r2SCAN+rVV10 predicts that tetragonal SnNa2TeS4 in I-4 has a first-neighbor distance r(Sn–S) of 2.42 Å, a first-neighbor distance r(Te–S) of 2.70 Å and a first-neighbor distance r(Na–S) of 2.75 Å.
r²SCAN gives orthorhombic Sc4AsP2 in Cmcm a first-neighbor distance r(Sc–P) of 2.53 Å and a first-neighbor distance r(Sc–As) of 2.68 Å.
r²SCAN predicts that Hf6Al6N in Fd-3m has a first-neighbor distance r(Hf–N) of 2.29 Å and a shortest Al–Al distance of 2.65 Å.
r²SCAN predicts that tetragonal Bi2AgO4 in P4/ncc has a first-neighbor distance r(Ag–O) of 2.13 Å and a first-neighbor distance r(Bi–O) of 2.13 Å.